Within r2SCAN + SOC, CsNaZn3O4 in Cm is found to have a valence spin splitting of 0.00 meV, a valence spin splitting coefficient α of 0.07 eV Å and a conduction spin splitting of 0.00 meV.
calcium metagermanate (CaGeO3) in R-3 was studied in r2SCAN + SOC, where its valence spin splitting equals 0.00 meV, its valence spin splitting coefficient α equals 0.00 eV Å, its conduction spin splitting equals 0.00 meV and its conduction spin splitting coefficient α equals 0.00 eV Å.
Within r2SCAN + SOC, Ag2 Li2 S4 Ti1 in I-42m is found to have a valence spin splitting of 0.00 meV, a valence spin splitting coefficient α of 0.07 eV Å and a conduction spin splitting of 0.00 meV.
Within r2SCAN + SOC, Ca1 Rb1 S4 V1 in P2_1/m is found to have a valence spin splitting of 0.00 meV, a valence spin splitting coefficient α of 0.00 eV Å, a conduction spin splitting of 0.00 meV and a conduction spin splitting coefficient α of 0.00 eV Å.
Within r2SCAN + SOC, C3H4CuN3S in P2_1/c is found to have a valence spin splitting of 0.00 meV, a valence spin splitting coefficient α of 0.00 eV Å, a conduction spin splitting of 0.00 meV and a conduction spin splitting coefficient α of 0.00 eV Å.
Within r2SCAN + SOC, Pb1 Rb2 S4 Sn2 in C2/m is found to have a valence spin splitting of 0.00 meV, a valence spin splitting coefficient α of 0.00 eV Å, a conduction spin splitting of 0.00 meV and a conduction spin splitting coefficient α of 0.00 eV Å.
Within r2SCAN + SOC, Au2 Sr1 Te2 in I4_1/amd is found to have a valence spin splitting of 0.00 meV, a valence spin splitting coefficient α of 0.00 eV Å, a conduction spin splitting of 0.00 meV and a conduction spin splitting coefficient α of 0.00 eV Å.
Ba1 H4 Pt1 in Immm was studied in r2SCAN + SOC, where its valence spin splitting equals 0.00 meV, its valence spin splitting coefficient α equals 0.00 eV Å, its conduction spin splitting equals 0.00 meV and its conduction spin splitting coefficient α equals 0.00 eV Å.
Within r2SCAN + SOC, C6H12N2O7P2 in P-1 is found to have a valence spin splitting of 0.00 meV, a valence spin splitting coefficient α of 0.00 eV Å, a conduction spin splitting of 0.00 meV and a conduction spin splitting coefficient α of 0.00 eV Å.
Within r2SCAN + SOC, Cl1 H3 Rb4 in Cmmm is found to have a valence spin splitting of 0.00 meV, a valence spin splitting coefficient α of 0.00 eV Å, a conduction spin splitting of 0.00 meV and a conduction spin splitting coefficient α of 0.00 eV Å.
Within r2SCAN + SOC, Ag1 Cl6 Hf1 Li1 in P-31c is found to have a valence spin splitting of 0.00 meV, a valence spin splitting coefficient α of 0.00 eV Å, a conduction spin splitting of 0.00 meV and a conduction spin splitting coefficient α of 0.00 eV Å.
Within r2SCAN + SOC, C7H5FO3 in P2_1/c is found to have a valence spin splitting of 0.00 meV, a valence spin splitting coefficient α of 0.00 eV Å, a conduction spin splitting of 0.00 meV and a conduction spin splitting coefficient α of 0.00 eV Å.
Within r2SCAN + SOC, Ag1 Al1 Cl6 Tl2 in P-3m1 is found to have a valence spin splitting of 0.00 meV, a valence spin splitting coefficient α of 0.00 eV Å, a conduction spin splitting of 0.00 meV and a conduction spin splitting coefficient α of 0.00 eV Å.
Within r2SCAN + SOC, defect stannite zinc thiogallate is found to have a valence spin splitting of 0.00 meV and a conduction spin splitting of 0.00 meV.
NaAg3Cl4 in I-42m was studied in r2SCAN + SOC, where its valence spin splitting equals 0.00 meV and its conduction spin splitting equals 0.00 meV.
C10H14ClNO3 in P2_1 was studied in r2SCAN + SOC, where its valence spin splitting equals 0.00 meV and its conduction spin splitting equals 0.00 meV.
Be4H7F in Pmn21 was studied in r2SCAN + SOC, where its valence spin splitting equals 0.00 meV and its conduction spin splitting equals 0.00 meV.
Within r2SCAN + SOC, Mo1 Se3 Te1 W1 in P3m1 is found to have a valence spin splitting of 61 meV, a valence spin splitting coefficient α of 0.80 eV Å and a conduction spin splitting of 20 meV.
C2H5Li2NO6S in Pna2_1 was studied in r2SCAN + SOC, where its valence spin splitting equals 0.00 meV and its conduction spin splitting equals 0.00 meV.
Br2 I4 Pb3 in R-3m was studied in r2SCAN + SOC, where its valence spin splitting equals 0.00 meV, its valence spin splitting coefficient α equals 0.00 eV Å, its conduction spin splitting equals 0.00 meV and its conduction spin splitting coefficient α equals 0.00 eV Å.
Within r2SCAN + SOC, Ag2 Hg1 S3 Se1 Si1 in Cm is found to have a valence spin splitting of 25 meV, a conduction spin splitting of 2 meV and a conduction spin splitting coefficient α of 0.19 eV Å.
Cl4 F2 K2 Pd1 in I4/mmm was studied in r2SCAN + SOC, where its valence spin splitting equals 0.00 meV, its valence spin splitting coefficient α equals 0.00 eV Å, its conduction spin splitting equals 0.00 meV and its conduction spin splitting coefficient α equals 0.00 eV Å.
Within r2SCAN + SOC, ammonium heptafluoroprotactinate ((NH4)2PaF7) in P2_1/c is found to have a valence spin splitting of 0.00 meV, a valence spin splitting coefficient α of 0.00 eV Å, a conduction spin splitting of 0.00 meV and a conduction spin splitting coefficient α of 0.00 eV Å.
Within r2SCAN + SOC, carbon dioxide (CO2) in Pa-3 is found to have a valence spin splitting of 0.00 meV, a valence spin splitting coefficient α of 0.00 eV Å, a conduction spin splitting of 0.00 meV and a conduction spin splitting coefficient α of 0.00 eV Å.